According to DFT (r2SCAN), Sr2MgAg16 (space group R3m) has a unit cell volume (hexagonal axes, 57 atoms) of 1147 Å³.